Calculated properties

r²SCAN run on La-Au compound LaAu₅ in F4̄3m finished: lanthanum electric field gradient (V_zz) = 0.00 ×10²¹ V/m²